Computed values

formula; space group; system; functional; isomer shift (IS) at the Np site relative to NpAl2 [mm/s]
hexagonal CsNpO2(CO3); P63/mmc, No. 194; recoil-free γ-ray resonance absorption by neptunium-237; r2SCAN; -17
monoclinic sodium neptunium oxide Na2Np2O7; P21/c, No. 14; recoil-free γ-ray resonance absorption by neptunium-237; r2SCAN; -55